DFT results

According to r²SCAN, Hf2Co21B6 in Fm-3m has an average volume per atom of 10.1 Å^3/atom.